Br2 Ce1 P1 Pu1 (P3m1) by r²SCAN+rVV10 => magnetic moment 4.55 μB per formula unit
Br1 Cl7 O4 Pd8 (Pmm2) by DFT (r2SCAN) => magnetic moment 0.00 μB per formula unit
Co1 Cr1 Fe1 Si1 (F-43m) by DFT (r2SCAN) (remark: doubtful) => magnetic moment 3.01 μB per formula unit
Ni2 Np1 Si2 (I4/mmm) by mBEEF => magnetic moment 0.04 μB per formula unit
As2 Eu1 Ru2 (I4/mmm) by DFT (r2SCAN) => magnetic moment 6.90 μB per formula unit
B2 Co13 Ir4 (Cmmm) by DFT (r2SCAN) => magnetic moment 27.22 μB per formula unit
LaCuCdP2 (P3m1) by DFT (r2SCAN) => magnetic moment 0.00 μB per formula unit
2H-TaSe2 (P63/mmc) by optB86b-vdW => magnetic moment 0.00 μB per formula unit
Br13 Cs2 P3 Zn10 (Pc) by r²SCAN+rVV10 => magnetic moment 0.00 μB per formula unit
double perovskite Ba2MnWO6 (Fm-3m) by DFT (r2SCAN) => magnetic moment 0.00 μB per formula unit
F32 Ga6 In8 Mo1 Si1 (C2/m) by DFT (r2SCAN) => magnetic moment 0.00 μB per formula unit
layered LiCrO2 by DFT (r2SCAN) (remark: not the ground state) => magnetic moment 3.0 μB per formula unit